Computed values

ZrTiWS7 (Pm); r²SCAN+rVV10; ΔHf: -1.19 eV/atom
Sc2O3 (P63/mmc, no. 194); r2SCAN; ΔHf: -3.74 eV/atom [measured: Sc2O3 (Ia-3): formation enthalpy = -1905 kJ/mol]
ordered Sc2Ga2.5Al0.5 (P4/m, no. 83); r2SCAN; ΔHf: -0.66 eV/atom
Th3Ir2Ga2 (Immm, no. 71); r2SCAN; ΔHf: -0.88 eV/atom